Simulation summary

Sr2Au3Zn4Ga (P-4m2) by DFT-r2SCAN -> mean Bader basin volume (Sr) 19.1 Å³, mean Bader basin volume (Au) 28.2 Å³, mean Bader basin volume (Zn) 16.6 Å³, mean Bader basin volume (Ga) 20.8 Å³
tetragonal MgAu2Sb (P4/mmm) by DFT-r2SCAN -> permittivity at 633 nm (ε1) 5.7, permittivity at 633 nm (ε2) 26
a-Al0.6Si0.4O1.457N0.162 by r²SCAN+rVV10 (remark: a learned potential made the glass) -> density 2.931 g/cm³, Young's modulus 132.604 GPa, mean coordination of the cations 4.281, mean bond length 1.754 Å, formation energy -2.874 eV/atom
tetragonal Sr2Ca2SbAsO (210) surface (I4mm), Sr2Ca2SbAsO-terminated, with Sr2Ca2SbAsO beneath by r²SCAN+rVV10 -> filled surface states above valence top 0.57 eV, empty surface states below conduction bottom 0.41 eV, tensile surface stress averaged over directions 0.1 N/m
Pd3As2S8 (P-3m1) by r²SCAN+rVV10 -> mean phonon frequency (Pd) 155 cm-1, mean phonon frequency (As) 216 cm-1, mean phonon frequency (S) 255 cm-1
tetragonal KLiPa2Se5 (I4/mcm) by r²SCAN+rVV10 -> magnetic moment 0.22 μB per atom
rhombohedral Ca4N2HCl (R-3m) by DFT-HSE06 -> lowest optical phonon at the zone centre (negative if imaginary) 64.77 cm⁻¹
hexagonal Sc3CoGa3Si2 (P-62m) by DFT-r2SCAN -> nearest neighbours (Co–Ga) 2.51 Å, nearest neighbours (Ga–Si) 2.54 Å, nearest neighbours (Sc–Co) 2.64 Å
tetragonal Ga4SnAs2Se (I-42m) by DFT-r2SCAN (remark: without LO-TO splitting) -> highest zone-center phonon 260 cm⁻¹
orthorhombic Zr3Rh2PdZn2Al (Amm2) by DFT-r2SCAN -> field gradient Vzz (Zn) 2.11 ×10²¹ V/m², field gradient's asymmetry (Zn) 0.53, quadrupole coupling size (Zn) 6.22 MHz, highest NQR line (Zn) 1.78 MHz, field gradient Vzz (Al) 0.72 ×10²¹ V/m², field gradient's asymmetry (Al) 0.50
monoclinic nickel diphosphide, +1.5% isotropic strain within the (010) plane by DFT-r2SCAN (remark: without LO-TO splitting) -> highest zone-center phonon 457 cm⁻¹
stannite Cu2HgGeS4 (I-42m) by DFT-r2SCAN -> rms displacement at 298 K (Cu, c) 0.133 Å, rms displacement at 298 K (Cu, perpendicular to c) 0.128 Å, rms displacement at 298 K (Hg, c) 0.150 Å, rms displacement at 298 K (Hg, perpendicular to c) 0.137 Å, rms displacement at 298 K (Ge, c) 0.088 Å, rms displacement at 298 K (Ge, perpendicular to c) 0.089 Å